CuAgCoBr4 (I-4) by r2SCAN+rVV10 -> conventional cell volume (Z = 2) 371.1 Å³
Si₂CGe (Fmm2) by r2SCAN -> volume of the unit cell 261.7 Å³, number of formula units Z 4, volume per atom 16.35 Å³
MgScZr₂N (P4/mmm) by PBEsol -> conventional cell volume 89.29 Å³, number of atoms in the cell 5
Cs₄PdNiBi₄ (C2/m) by WC -> volume of the conventional unit cell 763.6 Å³, number of atoms in the cell 20
LiEuSn (Pnma) by r2SCAN -> unit cell volume 315.8 Å³, number of atoms in the cell 12
Ga2S3 (R-3c) by PBE -> unit cell volume (hexagonal axes, Z = 6) 561.4 Å³
In2NP (P-6m2) by PBE+D3 -> conventional cell volume 85.64 Å³, number of atoms in the cell 4
Ca2PdSe (R-3m) by r2SCAN -> unit cell volume (hexagonal axes) 310.1 Å³, number of formula units Z 3
K4NaCl5 (R-3m) by PBE -> unit-cell volume (hexagonal axes) 913.2 Å³, number of formula units Z 3
ordered Hf₀.₇₅Zr₀.₂₅N (Pmmm) by r2SCAN+rVV10 -> volume of the unit cell (8 atoms) 93.04 Å³
WTeMoO₉ (P2/m) by PBE -> cell volume 185.4 Å³, number of atoms in the cell 12, volume per atom 15.45 Å³
Ba₃NiCu₂ (Cmcm) by r2SCAN -> unit cell volume (Z = 4) 800.4 Å³
EuGe2-type BaSi₂ by PBE -> volume of the conventional unit cell 76.61 Å³, number of atoms in the cell 3
CoHgAsBr (P3m1) by PBEsol -> unit cell volume (4 atoms) 86.66 Å³
NpCoGa5 (P4/mmm) by r2SCAN -> volume of the conventional unit cell (Z = 1) 120.0 Å³
NaPb₂InCl₈ (P2/m) by r2SCAN+rVV10 -> volume of the unit cell (12 atoms) 339.7 Å³